Computed values

At the r2SCAN+rVV10 level, SrNiP2 (Cmcm) shows a net magnetic moment of 0.00 μB/atom.